{"formula": "C15H15CuNO5", "sg": "P21", "xc": "r2SCAN+rVV10 shifted to the HSE06 gap", "onset of direct absorption at 1 per μm [eV]": 4.29, "computed onset above band gap [eV]": 0.90, "onset of direct absorption at 10 per μm [eV]": 4.33, "direct absorption at 589 nm [per μm]": 0.00, "efficiency of an ideal solar cell 0.5 μm thick by direct absorption [%]": 0.1}
{"formula": "MgAs2Te2Se2", "sg": "#166", "xc": "hybrid DFT (HSE06)", "computed band gap [eV]": 1.05}